Computed values

Crystal	Symmetry	System	Theory	Remark	Result
Cu2CdGeSe2S2	C2	Al on Ge's site, in the growth that favours it most	r2SCAN with HSE06 band edges	-	formation energy with Fermi level at valence band top (charge 0) 1.14 eV; formation energy with Fermi level at valence band top (charge -1) 1.19 eV
SnAg2BaSeS3	P1	Ba vacancy, defect formation energy minimized over growth conditions	r2SCAN+rVV10 with HSE06 band edges	-	formation energy with Fermi level at valence band top (charge 0) 0.97 eV; formation energy with Fermi level at valence band top (charge -1) 1.02 eV; formation energy with Fermi level at valence band top (charge -2) 1.19 eV
Ti6AlBi2	P-62m	-	DFT-r2SCAN	-	colour CIELAB (L*) 74; colour CIELAB (a*) 1; colour CIELAB (b*) -3; colour CIELAB (C*) 3
LiRhIn2 intermetallic	Fm-3m	-	DFT-r2SCAN	-	superconducting gap 0.019 meV; London penetration depth 32 nm; coherence length 7800 nm; Sommerfeld coefficient with phonon enhancement 4.5 mJ/(K² mol of formula units); states of both spins at Fermi level 0.35 per eV per atom; plasma energy 7.1 eV
Mg4Se3S	Pmn21	Al replacing Mg, Wyckoff site 2a, x = 0, y = 0.83, z = 0.48	DFT-HSE06	further charges may be stable	transition level above valence band (+1/-1) 3.76 eV; transition level below conduction band (+1/-1) 0.10 eV
FePb2Sb (iron lead antimonide)	P21/m	-	r2SCAN+rVV10	-	volume 26.3 Å³/atom
CdAlAsSe	R3m	electrons	r2SCAN + spin-orbit coupling	-	highest power factor over relaxation time (with a coefficient of at least 100 microvolt per K, 900 K) 7.0 ×10¹⁰ W/(m K² s)
TiTaAl4 intermetallic	Amm2	-	DFT (LDA)	-	formation energy -0.36 eV/atom